Task: estimate the DFT (r2SCAN) result for ScTaON2 (space group C2/m).
Answer: conventional cell volume 250.0 Å³ and number of atoms in the cell 20

Task: estimate the DFT (r2SCAN) result for monoclinic Cd2Ti4O (space group C2/m).
Answer: cell volume 225.1 Å³ and number of atoms in the cell 14